[r2SCAN+rVV10 with HSE06 band edges] cubic Si(110) covered by cubic AlP(110) (remark: this method missed its lab check): conduction band discontinuity ΔE_c (positive if higher in AlP) = 0.01 eV
[r2SCAN+rVV10 with HSE06 band edges] Pnma SnS(100) on R-3m Al4C3(0001): conduction band discontinuity ΔE_c (positive if higher in SnS) = -0.99 eV
[r2SCAN+rVV10 with HSE06 band edges] tetragonal CuAlTe2(110) covered by cubic ZnTe(110) (remark: this method missed its lab check): conduction band discontinuity ΔE_c (positive if higher in ZnTe) = -0.24 eV
[r2SCAN+rVV10 with dielectric-dependent hybrid r2SCAN band edges] cubic BAs(110) covered by cubic BeS(110) (remark: this method missed its lab check): conduction band discontinuity ΔE_c (positive if higher in BeS) = 0.04 eV